Simulation summary

Calculations on Bi$_{2}$NiTiO$_{6}$ (space group R3, #146) (double counting: following, bands: r2scan, kelvin: 600, wavelength: 633) with r2SCAN+DMFT at 600 K with no U on the anions, paramagnetic, at long wavelengths yield a DMFT refractive index n in the long-wavelength limit of 2.60.